First-principles data

| compound | space group | case | method | remark | highest zone-center phonon frequency [cm-1] |
|---|---|---|---|---|---|
| Rb₂TeBr₄ | I4/mmm, No. 139 | same cell size and shape as Rb₂SeBr₄ | DFT (LDA) | without LO-TO splitting | 177 |